r²SCAN predicts that Au3Ag4Pd2In3 [P3m1] has a conventional cell volume of 219.8 Å³ and a number of formula units Z of 1.
GGA-PBEsol gives AcOBr [P4/nmm] a unit cell volume (6 atoms) of 135.0 Å³ and a volume per atom of 22.50 Å³.